DFT results

We ran r2SCAN on LiScVO4 (Imma) and found that its total magnetic moment per formula unit is 0.00 Bohr magnetons.
When AuRa2As (No. 225) is calculated with r2SCAN, the total magnetic moment per formula unit is 0.00 Bohr magnetons.
When Cd2AgI7 (No. 24) is calculated with PBE, the total magnetic moment per formula unit is 0.00 Bohr magnetons.
We ran PBEsol on D019 GaFe3 (No. 194) and found that its total magnetic moment per formula unit is 6.33 Bohr magnetons.
We ran r2SCAN on HfSc2Si3O11 (No. 201) and found that its total magnetic moment per formula unit is 0.00 Bohr magnetons.
When Er2OS2 (No. 14) is calculated with HSE06 (remark: 4f moments left out), the total magnetic moment per formula unit is 0.00 Bohr magnetons.
When ZnSnS (C2/m) is calculated with r²SCAN+rVV10, the total magnetic moment per formula unit is 0.00 Bohr magnetons.
When BaCdC2O6 (No. 148) is calculated with r²SCANh, the total magnetic moment per formula unit is 0.00 Bohr magnetons.
When Au3Na2K2 (No. 191) is calculated with PBE, the total magnetic moment per formula unit is 0.00 Bohr magnetons.
We ran r2SCAN on AlAu (No. 62) and found that its total magnetic moment per formula unit is 0.00 Bohr magnetons.
We ran r2SCAN on Cs6Rb2HfSnO8 (P21) and found that its total magnetic moment per formula unit is 0.00 Bohr magnetons.
When TlGaTe2 (I4/mcm) is calculated with r²SCAN+rVV10, the total magnetic moment per formula unit is 0.00 Bohr magnetons.
When MoMg3Er4 (No. 139) is calculated with r2SCAN (remark: 4f moments left out), the total magnetic moment per formula unit is 0.00 Bohr magnetons.
We ran r²SCAN+rVV10 on BaK3I4 (No. 194) and found that its total magnetic moment per formula unit is 1.00 Bohr magnetons.
When Ba2InAlO5 (Imma) is calculated with HSE06, the total magnetic moment per formula unit is 0.00 Bohr magnetons.
We ran r2SCAN on rutile rhodium dioxide (remark: the magnetic order is undecided) and found that its total magnetic moment per formula unit is 0.71 Bohr magnetons.
When zinc diarsenide (No. 141) is calculated with r²SCAN+rVV10, the total magnetic moment per formula unit is 0.00 Bohr magnetons.
When titanium nitride is calculated with LDA, the total magnetic moment per formula unit is 0.00 Bohr magnetons.
When CoSrN (No. 131) is calculated with r2SCAN, the total magnetic moment per formula unit is 0.00 Bohr magnetons.
When Ga2EuGe4 (No. 63) is calculated with PBE+U (remark: another spin order may be lower), the total magnetic moment per formula unit is 7.02 Bohr magnetons.
When InSrON (No. 186) is calculated with r2SCAN, the total magnetic moment per formula unit is 0.00 Bohr magnetons.
When Co2Sr3O4Cl2 (No. 139) is calculated with HSE06 (remark: other calculations of this phase find no net moment), the total magnetic moment per formula unit is 5.36 Bohr magnetons.
When Ag2KP (No. 70) is calculated with r²SCAN+rVV10, the total magnetic moment per formula unit is 0.00 Bohr magnetons.
We ran r2SCAN on FeSi3 (No. 47) and found that its total magnetic moment per formula unit is 0.00 Bohr magnetons.
We ran r²SCAN+rVV10 on cotunnite-type SnCl2 (Pnma) and found that its total magnetic moment per formula unit is 0.00 Bohr magnetons.
We ran r²SCAN+rVV10 on CaGeSe2 (No. 123) and found that its total magnetic moment per formula unit is 0.00 Bohr magnetons.
When AlCdF5 (No. 71) is calculated with r²SCAN+rVV10, the total magnetic moment per formula unit is 0.00 Bohr magnetons.
We ran r2SCAN on CoFe (No. 51) (remark: another spin order may be lower) and found that its total magnetic moment per formula unit is 4.21 Bohr magnetons.
We ran r2SCAN on GaAgGe2P4 (No. 82) and found that its total magnetic moment per formula unit is 0.00 Bohr magnetons.
When AlSr3O4F (No. 62) is calculated with r²SCAN+rVV10, the total magnetic moment per formula unit is 0.00 Bohr magnetons.
We ran HSE06 on Na2SeO4 (Cmcm) and found that its total magnetic moment per formula unit is 0.00 Bohr magnetons.
When Al2ZnAs2Te (No. 29) is calculated with r2SCAN, the total magnetic moment per formula unit is 0.00 Bohr magnetons.